## Ni2F7 in I4/mmm
r2SCAN results
volume: 12 Å³ per atom

## TiMoAgCu2 in I4mm
MACE-MPA-0 (machine-learned potential) results
lowest optical phonon at the zone centre (negative if imaginary): 79.31 cm⁻¹

## CsAuHg in Cmcm
r2SCAN results
volume: 38 Å³ per atom

## BiBr3 in C2/m
vdW-DF-cx results
magnetic moment: 0.0 μB per atom

## Si5Ge3/Ge at −1.2% strain
VASP (PBE) results
remark: positive if it keeps its carrier in the second material
valence band offset: 0.397 eV
conduction band offset: -0.114 eV

## tantalum carbide, thin (001)-oriented layer, about 9 Å thick, with Ti for the outermost Ta
LDA results
work function: 4.4 eV

## FeB2O4 in P-1
r²SCAN+U results
density: 4.14 g/cm³
energy above competing phases: 17 meV/atom

## niobium oxytriiodide in P-421m
r²SCAN+rVV10 results
density: 5.21 g/cm³
energy above competing phases: 2 meV/atom
cohesive energy: 4.00 eV/atom

## cadmium thiocyanate in Pnnm
r2SCAN results
formation energy: 0.1 eV per atom
experiment: Cd(SCN)2 (phase not stated): formation enthalpy = 0.077 eV/atom (298 K)

## RhPt2Ni in P3m1
PET-OMat-S (machine-learned potential) results
lowest optical phonon at the zone centre (negative if imaginary): 36.24 cm⁻¹

## HfTiMo in P3m1
isotropic Eliashberg theory in PBEsol results
superconducting temperature by isotropic Eliashberg theory: 4.8 K

## Sr2Cu3As4 in P-4m2
r2SCAN results
formation energy: -0.7 eV per atom

## BaRhSi in Pnma
r2SCAN results
density: 5.50 g/cm³
energy above competing phases: 121 meV/atom
cohesive energy: 4.78 eV/atom
states at Fermi level: 0.25 per eV per atom

## Hf2WB2 in P4/mbm
PET-OMAD results
rise of pressure for each kelvin at fixed volume and 300 K by a learned potential: 3.57 MPa/K

## La2C2I in P-1
r2SCAN results
spin polarisation of the current, negative for the minority spin: 0.0 %
lowest plasma frequency of any direction: 0.31 eV
highest plasma frequency of any direction: 4.43 eV
resistivity times mean free path: 25.5 10⁻¹⁶ Ω m²
resistivity times mean free path, along the best axis: 14.2 10⁻¹⁶ Ω m²
root-mean-square Fermi velocity: 4.82 10⁵ m/s

## MoAl5 in P6322
WC results
computed band gap: 0.0 eV

## TiTaRu2 in P-6m2
PET-OMAD-S (machine-learned potential) results
volume: 15 Å³ per atom

## aluminum vanadate in Cc
r2SCAN results
volume: 20 Å³ per atom

## chalcopyrite CuGaS2 in I-42d
r²SCAN, of the electrons alone, at long wavelengths results
refractive index: 2.725
birefringence: 0.008
experiment: refractive index = 2.67 (chalcopyrite), size of the birefringence = 0.0057 (ne < no)

## NiTiO(PO4) in C2/c
r²SCAN+U results
magnetic moment: 0.4 μB per atom

## Ba2S3 in I41md, +4.5% uniaxial strain along [001]
GLLB-SC results
hole mass (harmonic mean over directions): 1.556 m_e

## PtPd2NiSi4 in Pm, +2% biaxial strain in the (001) plane
PBE results
density of states within about 0.2 eV of the Fermi level: 0.273 states/eV per atom
energy relative to the unstrained cell: 7.217 meV/atom
mean in-plane stress, positive in tension: 4.156 GPa

## NaSi2N3 in Cmc21
r2SCAN results
static dielectric constant: 8

## SrCdSn in Pnma
r²SCAN, from the optical spectrum results
plasma energy of the free electrons: 1.65 eV

## LiYZnBi2 in P3m1
r2SCAN results
magnetic moment: 0.0 μB per atom

## elpasolite cesium sodium yttrium chloride
PBE0 results
computed least direct gap: 7.32 eV
density: 3.08 g/cm³

## MoGe in P-6m2
LDA results
volume: 15 Å³ per atom

## PtZnGe in P42/mmc
PBEsol results
volume: 17 Å³ per atom

## SnGe in F-43m, +1.5% biaxial strain in the (001) plane
PBEsol results
density of states within about 0.2 eV of the Fermi level: 0.056 states/eV per atom
shear modulus (Hill average): 30.07 GPa
Young's modulus (Hill average): 74.95 GPa
energy relative to the unstrained cell: 2.958 meV/atom
mean in-plane stress, positive in tension: 1.085 GPa
Poisson's ratio (Hill average): 0.246

## Ag3Sn2Sb in P63/mmc
r²SCAN, for the best-conducting or the mean polarisation results
energy of the lowest plasmon for the best-conducting or the mean polarisation: 12.28 eV

## LiPtAl2 in Fm-3m, compare: mixture
RPBE against the same mixture results
energy in RPBE above the mixture of its competing phases: -15 meV per atom

## Rb4IF3 in Pm-3m
r²SCAN+D3(BJ) results
remark: doubtful: it includes the strain energy of another functional's geometry
energy of mixing from RbI and RbF in the Fm-3m structure: 306.2 meV/atom